Computed values

WMoSe₃S [P6̄m2], valence-band holes by r2SCAN + SOC (remark: The undoped crystal's own electrons and holes change the coefficient by 10 μV/K or more up to 10¹⁸ per cm³ at 600 K and up to 10¹⁹ at 900 K, and the second set's often at heavier doping and lower temperature too. Those values, of which some even have their sign reversed, hang on the gap, and on giving electrons and holes the same relaxation time. r2SCAN usually makes a gap too narrow. HSE06 gives these bands a gap of 0.79 eV) => Seebeck coefficient at 300 K and a carrier concentration of 1e+18 cm⁻³ 454 μV/K, Seebeck coefficient at 300 K and a carrier concentration of 1e+19 cm⁻³ 261 μV/K, Seebeck coefficient at 300 K and a carrier concentration of 1e+20 cm⁻³ 107 μV/K, Seebeck coefficient at 300 K and a carrier concentration of 1e+21 cm⁻³ 35 μV/K
Zr3Pd3In2Al [Amm2] by DFT-r2SCAN => intraband plasma frequency 2.58 eV, rms electron group velocity at EF 3.85 ×10⁵ m/s, λ × ρ0 29.0 ×10⁻¹⁶ Ω m², lowest Drude plasma frequency 0.92 eV, maximum Drude plasma frequency 4.26 eV, figure of merit ρλ along the optimal transport axis 10.6 ×10⁻¹⁶ Ω m²
LiThNS [P4/nmm] by r2SCAN shifted to the HSE06 gap => ordinary-ray index of refraction at a wavelength of 589 nm 2.60, refractive index for 589 nm light polarised parallel to the c-axis 2.53
Sc₂B₃C₂ [Cmmm] by DFT-r2SCAN => unscreened Drude plasma energy 4.77 eV, smallest principal Drude plasma energy ħω_p 4.38 eV, lowest plasmon energy ħω_pl 12.47 eV, absorptance averaged over the solar spectrum in the opaque limit 52 %, luminous transmittance T_lum for a 10 nm thin film 46 %, spectral width of the indefinite-permittivity range 0.00 eV
amorphous O₆₆.₆₇Zr₃₃.₃₃, O vacancy by DFT-HSE06 (remark: this method missed its lab check; a learned potential made the glass; only 5 of 12 sites gave a value) => σ of the vertical level E − EV over sites, q = -2 → -1 0.24 eV
In5Ga7 [P1] by DFT-r2SCAN => bulk modulus 45 GPa
ZnPt₃O₆ [Cmmm] by r2SCAN + SOC (remark: The undoped crystal's own electrons and holes change the coefficient by 10 μV/K or more up to 10¹⁹ per cm³ at 600 K and up to 10²⁰ at 900 K, and the second set's often at heavier doping and lower temperature too. Those values hang on the gap, and on giving electrons and holes the same relaxation time. r2SCAN usually makes a gap too narrow. HSE06 gives these bands a gap of 1.12 eV) => σaa/τ at zero doping and T = 300 K 0.00020 ×10¹⁸ per Ω m s, σaa/τ at zero doping and T = 600 K 0.044 ×10¹⁸ per Ω m s, σaa/τ at zero doping and T = 900 K 0.29 ×10¹⁸ per Ω m s, undoped electrical conductivity over relaxation time along the b axis at 300 K 0.00023 ×10¹⁸ per Ω m s, undoped electrical conductivity over relaxation time along the b axis at 600 K 0.050 ×10¹⁸ per Ω m s, undoped electrical conductivity over relaxation time along the b axis at 900 K 0.33 ×10¹⁸ per Ω m s
LaYAgZn [P4mm] by DFT-r2SCAN => worst-axis ρ0λ 20.6 ×10⁻¹⁶ Ω m², degree of transport spin polarisation -12 %
R-3m Al4C3(0001) on R3m MoS2(0001) by r2SCAN+rVV10 with HSE06 band edges => VBO (Al₄C₃ relative to MoS₂) 0.75 eV, CBO (Al₄C₃ relative to MoS₂) 1.48 eV
Rb₂HfO₃ [P2₁/m] by r2SCAN0 => calculated lowest direct bandgap 5.32 eV, ρ_calc 4.67 g/cm3, E_hull (compound itself excluded from the hull) 127 meV per atom
MgV₂Si₄O₁₀(OH)F [P1̄], neutral Si vacancy, Si-rich chemical potentials by r2SCAN+U => defect formation energy 4.90 eV
BaSrCr₂O₈ [R3̄], electrons as charge carriers by r2SCAN + SOC (remark: The electrons are so heavy that they may hop rather than move in bands, which the calculation assumes) => Seebeck coefficient at 300 K and a carrier concentration of 1e+18 cm⁻³ -828 μV/K, Seebeck coefficient at 300 K and a carrier concentration of 1e+19 cm⁻³ -630 μV/K, Seebeck coefficient at 300 K and a carrier concentration of 1e+20 cm⁻³ -432 μV/K, Seebeck coefficient at 300 K and a carrier concentration of 1e+21 cm⁻³ -233 μV/K